Simulation summary

compound  functional  computed absorption threshold measured from the band-gap energy [eV]  direct absorption edge (α = 10 μm⁻¹) [eV]  optical absorption coefficient for vertical transitions at a wavelength of 589 nm [per μm]  ideal PCE at 0.5 μm absorber thickness (direct transitions only) [%]
6H-B Ba3NiSb2O9  r2SCAN+U shifted to the HSE06 gap  0.70  4.31  0.00  4.4